Simulation summary

## Gd3Y13O24 (space group P1, no. 1)
r²SCAN and HSE06 results
remark: signs depend on the cell's orientation
piezoelectric stress constant (e11): 0.01 C/m2
piezoelectric stress constant (e12): 0.01 C/m2
piezoelectric stress constant (e13): 0.00 C/m2
piezoelectric stress constant (e14): 0.00 C/m2
piezoelectric stress constant (e15): -0.01 C/m2
piezoelectric stress constant (e16): 0.00 C/m2

## Rh2O3(II)-type Al2O3, magnesium replacing aluminum (Mg_{Al})
r²SCAN with HSE06 band edges results
remark: further charges may be stable
ZPL position for electron capture by a center of charge 0: 5.79 eV
Franck-Condon shift dFC for capture of an electron by a center of charge 0: 1.55 eV
mean phonon energy ħω for electron capture at q = 0: 76 meV
lower limit of the Huang-Rhys parameter for electron capture at q = 0: 20.3
classical ΔEb for nonradiative electron capture at charge 0: 2.88 eV
luminescence band maximum for radiative capture of an electron by the defect with charge 0: 4.23 eV

## BiSbTe3 (space group Pmn21), sheet, 1 layer
PET-MAD-S 1.6+D3(BJ) (machine-learned potential) results
cleaving energy: 0.3 J/m2

## Rb2Te2 (space group P-62m, no. 189)
r²SCAN+rVV10 and r²SCAN results
second-order elastic constant C11: 23.6 GPa
second-order elastic constant C12: 13.9 GPa
second-order elastic constant C13: 8.1 GPa
second-order elastic constant C33: 19.6 GPa
second-order elastic constant C44: 8.3 GPa